{"formula": "Ti2ZnY2S7", "sg": "C2/m, monoclinic", "xc": "r²SCAN", "net magnetic moment [μB per formula unit]": 0.00}
{"formula": "NiCoAl", "sg": "I4mm, tetragonal", "xc": "LDA", "remark": "another spin order may be lower", "total spin moment [μB/formula unit]": 0.52}
{"formula": "RbNa2HgF8", "sg": "P-1", "xc": "r²SCAN", "net magnetic moment per formula unit [μB]": 0.00}
{"formula": "Ca4GeSi", "sg": "P4/mmm, tetragonal", "xc": "r²SCAN", "net moment [μB/formula unit]": 0.00}
{"formula": "SnCr2V", "sg": "Fm-3m, cubic", "xc": "WC", "remark": "doubtful; another spin order may be lower", "net moment [μB per formula unit]": 2.94}
{"formula": "ZrYNaS4", "sg": "Imma, orthorhombic", "xc": "r²SCAN", "magnetic moment [μB/formula unit]": 0.00}
{"formula": "Ni2IrCoSi4", "sg": "Pmm2, orthorhombic", "xc": "GGA-PBEsol", "magnetic moment [μB per formula unit]": 0.23}
{"formula": "BeLiN", "sg": "I-4m2, tetragonal", "xc": "r²SCAN", "net moment [μB/formula unit]": 0.00}
{"formula": "K4P2O7", "sg": "C2/c", "xc": "r²SCAN", "magnetic moment per formula unit [μB]": 0.00}
{"formula": "Zn3YP3", "sg": "P63/mmc, hexagonal", "xc": "HSE", "total spin moment per formula unit [μB]": 0.00}
{"formula": "Tm2Sc3S5", "sg": "R-3m", "xc": "GGA-PBE", "remark": "4f moments left out", "net moment [μB/formula unit]": 0.00}
{"formula": "Bi3RhMn", "sg": "Cmmm, orthorhombic", "xc": "r2SCAN+rVV10", "magnetic moment [μB/formula unit]": 0.00}
{"formula": "VP3O4", "sg": "P4/n, tetragonal", "xc": "r2SCAN+U", "total magnetic moment [μB per formula unit]": 0.00}
{"formula": "Heusler Co2MnGa", "sg": "Fm-3m", "xc": "r2SCAN-L", "total spin moment [μB/formula unit]": 4.17}
{"formula": "Sc3GeSe2", "sg": "Immm", "xc": "r2SCAN+rVV10", "total spin moment per formula unit [μB]": 0.00}
{"formula": "Sc7GaAs8O32", "sg": "I-42m, tetragonal", "xc": "r²SCAN", "total magnetic moment per formula unit [μB]": 0.00}
{"formula": "Ca3LaAs3", "sg": "R3c", "xc": "r²SCAN", "net magnetic moment [μB/formula unit]": 0.00}
{"formula": "Ba3InNb2O9", "sg": "P-3m1", "xc": "r²SCAN", "magnetic moment [μB per formula unit]": 0.00}
{"formula": "Ir3Fe5", "sg": "Cmmm, orthorhombic", "xc": "r²SCAN", "total magnetic moment [μB/formula unit]": 18.49}
{"formula": "CeHICl", "sg": "P-3m1, trigonal", "xc": "r2SCAN+rVV10", "total spin moment [μB/formula unit]": 1.0}
{"formula": "Co2P2O7", "sg": "C2/m", "xc": "SCAN+rVV10", "remark": "other calculations of this phase find no net moment", "net moment [μB/formula unit]": 6.00}
{"formula": "VOH3", "sg": "Aem2", "xc": "rev-vdW-DF2", "remark": "another spin order may be lower", "magnetic moment [μB per formula unit]": 2.0}
{"formula": "GaTi3", "sg": "I4/mmm, tetragonal", "xc": "r²SCAN", "total magnetic moment per formula unit [μB]": 0.00}
{"formula": "Pd2Ni3SrSb3", "sg": "Cmcm, orthorhombic", "xc": "r²SCAN", "total magnetic moment per formula unit [μB]": 0.00}